Calculated properties

## Mg(BF4)2 (C2/m)
r²SCAN+rVV10 results
electron effective mass parallel to the layers: 0.62 m_e
density-of-states mass of conduction electrons: 0.63 m_e
effective density of states in the conduction band at 300 K: 1.3e+19 cm^-3
splitting between the lowest and second-lowest conduction bands: 3.97 eV
mh*: 9.8 m_e
hole mass mh along the layers: 9.3 m_e

## Nd2O2S (P-3m1), at 600 K
r2SCAN results
50% thermal conductivity accumulation frequency: 65 cm-1
90% thermal conductivity accumulation frequency: 142 cm-1

## L12 TiIr3 (Pm-3m), at 2 GPa
PET-OMAD-S (machine-learned potential) results
frequency of the lowest Γ-point optical mode (negative values denote imaginary frequencies): 133.1 cm-1

## SrLaAg2Ge2 (P-3m1)
r2SCAN results
computed band gap: 0.00 eV

## Cs1 Hg1 Rb1 Te1 (F-43m)
PBEsol results
computed minimum vertical band gap: 2.054 eV

## YSc2AlS6 (R3)
r2SCAN results
Pugh's ratio B/G: 2.34
longitudinal sound velocity vL: 6.64 km s⁻¹
shear wave velocity: 3.46 km s⁻¹
Debye velocity: 3.88 km s⁻¹
Debye temperature: 417 K
minimum phonon thermal conductivity: 0.99 W/m-K

## Bi2 Fe1 Hf2 Ni1 (I-42d), temp. 600 K
r2SCAN results
lattice heat conductivity: 7.7 W/m-K
isotopically pure κph: 7.7 W/m-K
lattice thermal conductivity at a grain size of 100 nm: 5.5 W/m-K
lattice thermal diffusivity αL: 3.7 mm²/s
CV/V: 2.08 MJ/(m³ K)
anharmonic phonon linewidth as a percentage of phonon frequency (weighted by heat capacity): 1.6

## a-In$_{27.8}$Ga$_{7.5}$Si$_{3.9}$O$_{60.8}$
r²SCAN+rVV10 results
remark: a learned potential made the glass; this method failed its lab check; its conductivities tend to be low
kAF (T = 100 K): 0.422 W/m-K
kAF (T = 150 K): 0.548 W/m-K
kAF (T = 200 K): 0.634 W/m-K
kAF (T = 250 K): 0.692 W/m-K
kAF (T = 400 K): 0.781 W/m-K
kAF (T = 500 K): 0.807 W/m-K

## As1 P1 Sb2 Ta4 (P-3m1)
PBEsol results
volume per atom: 18.9 Å³ per atom

## Ga2 La1 Ni4 Zn1 (R-3m)
r2SCAN results
formation energy: -0.39 eV per atom

## Gd1 H2 Ho1 I4 (P-6m2)
r²SCAN+rVV10 results
remark: 4f levels left out
E_above_hull: 1 meV atom⁻¹
calculated density: 6.51 g/cm^3
net magnetisation (Ho-4f moments not included): 0.00 μB per formula unit

## Ir4 Mg3 Nb1 (P4/mmm)
r2SCAN results
formation energy: -0.57 eV per atom

## Ce2 Cs2 Pb1 Se6 (C2/m)
r²SCAN+rVV10 results
volume per atom: 36.4 Å³ per atom

## Cu2 Mg1 O8 V2 (P2₁/c)
r2SCAN results
electron effective mass: 25.00 m_e

## Bi1 In1 O4 (P2/c)
r2SCAN results
vibrational Helmholtz energy A_vib at 50 K: 61 meV atom⁻¹
vibrational Helmholtz energy A_vib at 100 K: 59 meV atom⁻¹
vibrational Helmholtz energy A_vib at 200 K: 49 meV atom⁻¹
vibrational Helmholtz energy A_vib at 298 K: 30 meV atom⁻¹
vibrational Helmholtz energy A_vib at 600 K: -63 meV atom⁻¹
vibrational Helmholtz energy A_vib at 1000 K: -242 meV atom⁻¹

## Ca3 O4 V1 (Cmmm)
PBEsol+U results
remark: not the ground state
total magnetic moment per atom: 0.38 Bohr magnetons per atom

## ordered InTe₀.₅S₀.₅ (R3m)
PET-MAD-S 1.6 (machine-learned potential) results
volume per atom: 27.4 Å³ per atom

## Ca1 Ga2 O6 Sn1 (R3)
r2SCAN results
E_above_hull: 79 meV atom⁻¹
cohesive energy Ec: 5.03 eV per atom
calculated density: 5.86 g/cm^3
heat of formation with spin-orbit effects included: -2.224 eV per atom

## γ-tantalum oxynitride, cobalt substitutional on tantalum (Co(Ta)), Wyckoff 4i, x = 0.19, y = 0, z = 0.8, growth conditions giving the defect its lowest formation energy
r²SCAN with HSE06 band edges results
energy of formation for net charge +2 with the electron chemical potential at the VBM: 5.00 eV
energy of formation for net charge +1 with the electron chemical potential at the VBM: 5.21 eV
energy of formation for net charge 0 with the electron chemical potential at the VBM: 5.96 eV
energy of formation for net charge -1 with the electron chemical potential at the VBM: 7.09 eV
energy of formation for net charge -2 with the electron chemical potential at the VBM: 8.62 eV
energy of formation for net charge -3 with the electron chemical potential at the VBM: 10.65 eV

## Ca6 O8 Sn1 (Fm-3m), terbium substitutional on calcium (Tb(Ca))
HSE06 results
remark: 4f levels left out
(+/0) defect level above the top of the valence band: 4.86 eV
(+/0) defect level below the bottom of the conduction band: 0.05 eV

## C₇H₈OS₂ (Pca2₁)
r²SCAN+rVV10 shifted to the HSE06 gap results
absorption threshold for vertical transitions at α = 1 μm⁻¹: 3.63 eV
computed absorption threshold measured from the band-gap energy: 0.00 eV
absorption threshold for vertical transitions at α = 10 μm⁻¹: 3.73 eV
direct-transition absorption coefficient α(589 nm): 0.00 per μm
ideal solar cell efficiency η (thickness L = 0.5 μm, direct absorption): 0.8 %

## Ga1 In1 O3 (R-3), nitrogen substitutional on oxygen (N(O))
HSE06 results
remark: further charges may be stable
(0/-) defect level above the top of the valence band: 2.16 eV
(0/-) defect level below the bottom of the conduction band: 1.26 eV

## Ni2Ir (Cmcm)
r2SCAN results
total magnetic moment per atom: 0.65 Bohr magnetons per atom

## CePt2Si2 (P4/nmm)
r2SCAN results
DOS(EF) (with SOC): 0.62 per eV per atom

## In1 S6 Sc3 (R3)
r²SCAN + spin-orbit coupling results
intrinsic Seebeck coefficient along the a axis at 900 K: -350 uV/K
Seebeck coefficient along c at zero doping and T = 900 K: 154 uV/K

## CsPd(SO4)2 (P-1)
r2SCAN results
computed band gap: 0.18 eV

## In1 La2 N1 (Cmcm)
r2SCAN results
formation energy: -1.07 eV per atom

## Cu2BeSiSe4 (I-42m), holes
HSE06 + spin-orbit coupling results
thermoelectric power (TEP) at 300 K with doping of 1e+18 per cubic centimetre: 438 uV/K
thermoelectric power (TEP) at 300 K with doping of 1e+19 per cubic centimetre: 257 uV/K
thermoelectric power (TEP) at 300 K with doping of 1e+20 per cubic centimetre: 132 uV/K
thermoelectric power (TEP) at 300 K with doping of 1e+21 per cubic centimetre: 48 uV/K

## NaF(110)–Cd(0001) interface
r²SCAN+rVV10 results
remark: this method failed a lab check: a work of adhesion's change between two substrates
work of interfacial separation per unit area: 0.46 J/m2
metal–substrate work of adhesion Wa (not exceeding 2σ_metal): 0.46 J/m2
contact angle θ: 90 deg

## In1 S3 Sb1 (Pnma), vanadium substitutional on indium
r²SCAN+rVV10 with HSE06 band edges results
(2+/+) defect level above the top of the valence band: 0.57 eV
(2+/+) defect level below the bottom of the conduction band: 1.57 eV
(+/0) defect level above the top of the valence band: 0.74 eV
(+/0) defect level below the bottom of the conduction band: 1.39 eV
(0/-) defect level above the top of the valence band: 1.54 eV
(0/-) defect level below the bottom of the conduction band: 0.59 eV

## Fe1 Ni1 Pt1 (I4mm), (110)-plane biaxial strain: +2.4%, cell clamped out of plane
PET-OMat-S (machine-learned potential) results
frequency of the lowest Γ-point optical mode (negative values denote imaginary frequencies): 105.3 cm-1

## ZrCuB (Cmcm)
r2SCAN results
density of states at the Fermi energy: 0.27 per eV per atom